According to hybrid DFT (HSE06), TlMn2SnO6 (P1) has a computed smallest direct gap of 1.19 eV and a computed band gap with SOC of 1.10 eV.
At the vdW-DF-cx level, ThNI (R-3m) shows a calculated density of 7.99 g/cm³ and a formation energy with respect to competing phases of 90 meV/atom.
According to DFT (r2SCAN), the (100) face of MoCr2MnAl2 (P4mm) (terminated by half a layer of CrMnAl, with MoCrAl beneath) has a surface energy σ of 2.22 J/m^2.
At the r2SCAN+rVV10 with HSE06 band edges level, substitutional lithium on the cadmium site (Li_{Cd}) in CdZnTe2 (Cm) (2a (0.24, 0, 0.74), allowed μi giving the lowest defect ΔHf) shows a charge-state +1 formation energy (EF at the VB maximum) of 1.30 eV, a charge-state 0 formation energy (EF at the VB maximum) of 0.82 eV and a charge-state -1 formation energy (EF at the VB maximum) of 0.86 eV.
According to DFT (r2SCAN), YCoGe2 (Cmcm) has a temperature coefficient of resistance (TCR) at 300 K of 0.36 % per K, a 77 K resistivity of 3.5 μΩ-cm, a 8 nm wire resistivity at 300 K along the best of three axes of 22 μΩ-cm, a current-weighted electron mean free path at 300 K of 6.6 nm, a Drude momentum relaxation time at 300 K of 11 fs and a Wiedemann–Franz electronic thermal conductivity at 300 K of 35 W/m·K.
According to DFT (r2SCAN), Rb3Be2PaO6 (P-3m1) has an effective hole mass parallel to the ab plane of 2.2 m₀.
According to hybrid DFT (HSE06), C11H8BrN3O (P-1) has a computed band gap of 3.10 eV.
According to DFT (r2SCAN), YSc2Cu (Pnma) has an average Bader charge of Y of 1.17 e, an average Bader charge of Sc of 0.71 e and an average Bader charge of Cu of -2.58 e.
According to DFT (r2SCAN), V3B3C (Cmcm) has a per-atom electron population of the occupied V(3d) states of 3.9, a vanadium 3d band centre (filled states only, Fermi level at zero) of -3.17 eV, a per-atom electron population of the occupied B(2p) states of 2.6, a per-atom electron population of the occupied C(2p) states of 3.3 and a carbon 2p band centre (filled states only, Fermi level at zero) of -4.54 eV.
According to DFT (r2SCAN), Cr3P2 (Pnma) has a volume per atom of 13.8 Å3/atom.
According to DFT (r2SCAN), VIr2Pd (Amm2) has a V 3d PDOS at EF (states/eV/V atom) of 0.86, an Ir 5d PDOS at EF (states/eV/Ir atom) of 0.57 and a Pd 4d PDOS at EF (states/eV/Pd atom) of 0.46.
At the r2SCAN+U level, MnInPuCl6 (P-31c) shows an E_above_hull of 34 meV/atom and a calculated density of 3.70 g/cm³.